Compound	Symmetry	Case	Method	Remark	Result
C15H30InN3O3S3	P-1	external pressure of 1.5 GPa	HSE06+D3	doubtful: the cell isn't fully relaxed	calculated smallest valence-to-conduction band gap at the same k-point 4.974 eV
InZn3Ag4	Immm	-	DFT-r2SCAN	metallic, and in good metals electrons carry most of the heat	B/G 4.26; P-wave velocity VP 3.60 km/s; transverse sound velocity 1.52 km/s; mean sound velocity vm 1.72 km/s; θ_Debye 200 K; minimal lattice thermal conductivity (k_min) 0.56 W m⁻¹ K⁻¹
RaLi4P2	R-3m	-	DFT-r2SCAN	-	mean Bader charge on lithium atoms 0.86 e; mean Bader charge on radium atoms 1.32 e; mean Bader charge on phosphorus atoms -2.38 e
NaCl(100)/Ge(100) interface, lattice match 3	-	-	r2SCAN+rVV10	-	W_sep 0.280 J m⁻²; shortest nearest-neighbor distance across the interface 2.56 Å; interfacial dipole energy -0.923 eV
AlTlCu2Se4	Ama2	-	MACE-MPA-0 (machine-learned potential)	-	heat of formation -0.4 eV atom⁻¹
Pd6Ba2BSb	R-3m	-	DFT-r2SCAN	-	electric field gradient (EFG) Vzz at antimony nuclei -0.20 ×10²¹ V/m²; asymmetry parameter η of the Sb EFG tensor 0.00; magnitude of CQ(Sb) 2.64 MHz; maximum antimony nuclear quadrupole resonance (NQR) frequency 0.791 MHz
Ta0.25Cr0.75	Im-3m	random alloy	DFT-r2SCAN	-	energy of mixing 156.1 meV per atom; interaction parameter Ω 0.832 eV per shared site; ρ 9.79 g cm⁻³; deviation from Vegard's law, (V − V_Vegard)/V_Vegard 1.0 %
C11H10N2	P-1	-	r2SCAN+rVV10	-	elastic modulus c24 -0.8 GPa; elastic modulus c25 0.0 GPa; elastic modulus c26 -9.1 GPa; elastic modulus c34 -2.5 GPa; elastic modulus c35 4.0 GPa; elastic modulus c36 0.0 GPa